## monoclinic C16H13BrO2 (space group P2_1)
r2SCAN+rVV10 results
unit cell volume (Z = 2): 634.2 Å³
volume per atom: 9.910 Å³

## tetragonal Ni2Se2Tl (space group I4/mmm)
r²SCAN results
unit cell volume: 202.2 Å³
number of atoms in the cell: 10

## tetragonal AgAuLa4Li2O4Se4 (space group I-42m)
PBEsol results
cell volume V (32 atoms): 598.4 Å³

## HfZr2TiO8 (space group Pm)
MACE-MPA-0 (machine-learned potential) results
unit cell volume: 246.4 Å³
number of atoms in the cell: 12

## rhombohedral Co11Lu2Ni6 (space group R-3m)
r²SCAN results
unit cell volume (hexagonal axes): 698.2 Å³
number of formula units Z: 3

## KBa2BrO6 (space group Fm-3m)
r²SCAN results
unit-cell volume: 601.2 Å³
number of atoms in the cell: 40

## scheelite GeO4Th
HSE06 results
cell volume V (Z = 4): 304.3 Å³

## monoclinic GeLi2S3 (space group Cc)
PET-MAD-S 1.6 (machine-learned potential) results
volume of the unit cell (Z = 4): 488.0 Å³

## trigonal CuSe2Ti (space group P-3m1)
PBE results
unit cell volume (4 atoms): 71.64 Å³

## monoclinic Cu4ScSr2YZn4 (space group C2/m)
r²SCAN results
cell volume V (Z = 2): 493.4 Å³

## triclinic CrRhTa2V2 (space group P-1)
r2SCAN+rVV10 results
unit cell volume (12 atoms): 174.7 Å³
volume per atom: 14.56 Å³

## monoclinic BrFPd (space group P2_1)
rev-vdW-DF2 results
conventional cell volume: 122.3 Å³
number of atoms in the cell: 6
volume per atom: 20.39 Å³

## tetragonal Ba2BiO6Ta (space group I4/m)
r²SCAN results
conventional cell volume (Z = 2): 315.2 Å³

## cubic InN
PBE results
cell volume: 128.9 Å³
number of formula units Z: 4

## monoclinic Nb8NiPt3 (space group C2/m)
r²SCAN results
unit-cell volume: 397.4 Å³
number of atoms in the cell: 24

## orthorhombic Ag3Al5 (space group Pmmm)
AM05 results
cell volume V (Z = 1): 131.3 Å³

## NaYO2 (space group P63/mmc)
r2SCAN+SOC results
unit-cell volume (Z = 2): 112.1 Å³
volume per atom: 14.01 Å³

## CrRh6Au (space group P4/mmm)
MS-PBEl results
remark: doubtful
conventional cell volume: 111.2 Å³
number of formula units Z: 1

## monoclinic Cu3Ni2 (space group C2/m)
PBE results
unit cell volume: 114.1 Å³
number of formula units Z: 2
volume per atom: 11.41 Å³

## trigonal AlGa2P3 (space group P3m1)
GFN1-xTB (tight binding) results
unit cell volume: 132.7 Å³
number of formula units Z: 1

## triclinic Ag2Mn3O14P4 (space group P-1)
r2SCAN+U results
unit cell volume (Z = 2): 547.4 Å³

## NbZrAg (space group I4mm)
optB88-vdW results
unit cell volume (6 atoms): 116.8 Å³

## tetragonal CaFH2Rb (space group P4/mmm)
LDA results
conventional cell volume (5 atoms): 83.42 Å³

## cubic AuInLi2 (space group F-43m)
LDA results
cell volume: 257.0 Å³
number of atoms in the cell: 16

## trigonal BeTe2Zn (space group P3m1)
optPBE-vdW results
unit-cell volume: 105.8 Å³
number of atoms in the cell: 4
volume per atom: 26.44 Å³

## hexagonal F6Rb2U (space group P-62m)
PBEsol results
cell volume V (9 atoms): 148.9 Å³

## monoclinic Lu2Po4Sr (space group P2/m)
r2SCAN+rVV10 results
unit-cell volume (Z = 1): 261.5 Å³

## CsCl-type HfRu
WC results
unit cell volume (Z = 1): 33.21 Å³

## tetragonal CaO6Ru2Sr (space group I-42m)
PBEsol results
unit cell volume: 231.0 Å³
number of formula units Z: 2

## orthorhombic AlIn5P6 (space group Immm)
PBE results
volume of the conventional unit cell: 503.0 Å³
number of atoms in the cell: 24

## AgAsF6 (space group R-3)
r2SCAN+U results
unit-cell volume (hexagonal axes): 336.0 Å³
number of formula units Z: 3

## monoclinic Mg2PbPd8Sn3Y2 (space group Cm)
r²SCAN results
unit cell volume: 588.0 Å³
number of atoms in the cell: 32
volume per atom: 18.37 Å³